{"compound": "cubic CaMgCo4 intermetallic", "space_group": "F-43m, cubic", "method": "GGA-PBEsol", "unit-cell volume [Å³]": 332.8, "number of atoms in the cell": 24}
{"compound": "Ru", "method": "GGA-PBE", "unit-cell volume [Å³]": 27.78, "number of atoms in the cell": 2, "volume per atom [Å³]": 13.89}
{"compound": "rhombohedral KBa2O6I", "space_group": "R-3, rhombohedral", "method": "GAM", "unit-cell volume (hexagonal axes) [Å³]": 511.4, "number of formula units Z": 3}
{"compound": "tetragonal lithium actinium lead selenide LiAcPb2Se4", "space_group": "I4/mmm, tetragonal", "method": "GGA-PBEsol", "unit-cell volume (16 atoms) [Å³]": 448.1, "volume per atom [Å³]": 28.01}